Computed values

## C2H7N4O5PZn in P21/c
r2SCAN+rVV10 results
unit cell volume (Z = 4): 696.0 Å³

## LaYNi2O5 in Pm
r2SCAN0 results
volume of the unit cell: 218.6 Å³
number of atoms in the cell: 18

## MgSiO3 in C2/m
PBE results
cell volume: 207.6 Å³
number of formula units Z: 4
volume per atom: 10.38 Å³

## CaZnO2 in R-3m
rigid-ion Morse (force field) results
conventional cell volume (hexagonal axes, Z = 6): 270.1 Å³

## ordered Cd0.5Hg0.5Se in Imma
PET-OMAD-S (machine-learned potential) results
cell volume (32 atoms): 729.7 Å³

## Cu2Pt3Sr in Cmmm
r2SCAN results
volume of the conventional unit cell: 209.2 Å³
number of formula units Z: 2

## Pd3Co3Fe in Imm2
MACE-MPA-0 (machine-learned potential) results
conventional cell volume (Z = 2): 186.0 Å³

## Al2LuB6 in P6/mmm
r2SCAN results
cell volume V (Z = 1): 83.16 Å³
volume per atom: 9.240 Å³